Simulation summary

We ran optB88-vdW on Sc4As3Se in #221 and found that its unit-cell volume (8 atoms) is 164.0 Å³ and its volume per atom is 20.50 Å³.

When Ti6GaN in #148 is calculated with LAK, the unit-cell volume (hexagonal axes) is 377.3 Å³ and the number of formula units Z is 3.

When WRuN in P4/nmm is calculated with r2SCAN, the unit-cell volume (Z = 2) is 69.00 Å³ and the volume per atom is 11.50 Å³.

When ordered In0.4Ga0.6As in #8 is calculated with GFN1-xTB (tight binding), the unit-cell volume (20 atoms) is 491.9 Å³.

When La4CuIn3 in #25 is calculated with r2SCAN, the unit-cell volume (8 atoms) is 248.5 Å³ and the volume per atom is 31.06 Å³.

When OsO2 in #4 is calculated with PBEsol, the unit-cell volume (Z = 6) is 185.2 Å³.

When TaNb2Si9C12 in #157 is calculated with PBE, the unit-cell volume is 275.9 Å³, the number of atoms in the cell is 24 and the volume per atom is 11.49 Å³.

When AuTaSbS5 in #2 is calculated with r2SCAN+rVV10, the unit-cell volume is 1551 Å³ and the number of formula units Z is 8.

We ran r2SCAN on NaLuTi2O6 in #31 and found that its unit-cell volume (Z = 2) is 215.4 Å³.

We ran PBE on cubic Laves phase CaAl2 and found that its unit-cell volume (Z = 8) is 514.6 Å³ and its volume per atom is 21.44 Å³.

When AlBSb2 in P-3m1 is calculated with PBE+D3(BJ), the unit-cell volume is 174.8 Å³ and the number of formula units Z is 2.

When Ti2FePdPt2Al2 in #115 is calculated with r2SCAN, the unit-cell volume is 116.0 Å³ and the number of atoms in the cell is 8.

We ran r2SCAN on BaNdMn2O5 in #123 and found that its unit-cell volume (9 atoms) is 120.1 Å³.

We ran r2SCAN+rVV10 on BiInTe in #164 and found that its unit-cell volume is 219.4 Å³ and its number of atoms in the cell is 6.

We ran PBEsol on Ru3CoAl4 in #69 and found that its unit-cell volume (32 atoms) is 408.0 Å³.

When CsK2Ag3Sb2 in #166 is calculated with PBEsol, the unit-cell volume (hexagonal axes, Z = 3) is 751.9 Å³.

We ran HISS on SrIrRhSe6 in P312 and found that its unit-cell volume is 207.1 Å³, its number of atoms in the cell is 9 and its volume per atom is 23.01 Å³.

When LuAgOTe in #129 is calculated with r2SCAN+rVV10, the unit-cell volume is 155.2 Å³ and the number of formula units Z is 2.

When V3ZnN in R-3m is calculated with r2SCAN, the unit-cell volume (hexagonal axes) is 184.8 Å³, the number of formula units Z is 3 and the volume per atom is 12.32 Å³.

When C2H4O2SSe in #7 is calculated with rVV10, the unit-cell volume is 231.3 Å³ and the number of atoms in the cell is 20.

We ran r2SCAN+rVV10 on SrInSnH in #156 and found that its unit-cell volume is 97.20 Å³ and its number of formula units Z is 1.

When Ag2AuGaF6 in #12 is calculated with r2SCAN, the unit-cell volume is 279.0 Å³ and the number of formula units Z is 2.

When BaSb2Ga2O7 in R32 is calculated with PBEsol, the unit-cell volume (hexagonal axes, Z = 3) is 644.2 Å³ and the volume per atom is 17.89 Å³.

We ran rigid-ion Morse (force field) on ZnSiO3 in C2/m (remark: doubtful: it relaxed to a cell whose proportions differ from the given one's by over 8%) and found that its unit-cell volume (20 atoms) is 215.6 Å³ and its volume per atom is 10.78 Å³.

When ordered Sc1.5In0.5N in #194 is calculated with r2SCAN, the unit-cell volume (12 atoms) is 181.7 Å³.

When NbVN2 in Cm is calculated with MACE-MPA-0 (machine-learned potential), the unit-cell volume (32 atoms) is 318.6 Å³.

When Cu3Si2O7 in #164 is calculated with r2SCAN+U, the unit-cell volume (12 atoms) is 167.2 Å³.

When NiCoGeO4 in Imma is calculated with r2SCAN+U, the unit-cell volume (Z = 4) is 289.0 Å³.

When VCoSi2 in P4/mmm is calculated with PET-OMat-S (machine-learned potential), the unit-cell volume (4 atoms) is 47.30 Å³.

When ceria (CeO2) in #225 is calculated with r2SCAN+rVV10, the unit-cell volume is 159.4 Å³ and the number of atoms in the cell is 12.

When RbNa2As in #225 is calculated with r2SCAN+rVV10, the unit-cell volume is 412.6 Å³ and the number of formula units Z is 4.

When KLiTlTaSe4 in #23 is calculated with TM, the unit-cell volume (Z = 2) is 427.8 Å³.